Within HSE06, CaCuO2 (space group P4/mmm) is found to have a unit-cell volume (Z = 1) of 46.87 Å³.